Calculated properties

At the r2SCAN+rVV10 level, Ga6AlN7 in C2/m shows a unit cell volume of 256.7 Å³ and a number of atoms in the cell of 28.